DFT results

- Sc3Hf3Os4Ir2 in P-3m1, no. 164: PBEsol phonon-limited resistivity at 300 K along the best direction, with spin-orbit coupling 2.83 μΩ cm, ratio of the highest to the lowest resistivity by direction, with spin-orbit coupling 1.03, phonon-limited resistivity at 77 K by Ziman's formula, with spin-orbit coupling 0.46 μΩ cm, rise of the phonon-limited resistivity with temperature at 300 K, with spin-orbit coupling 0.363 % per K, Drude lifetime of the electrons at 300 K, with spin-orbit coupling 83.1 fs, plasma energy in PBEsol, with spin-orbit coupling 4.54 eV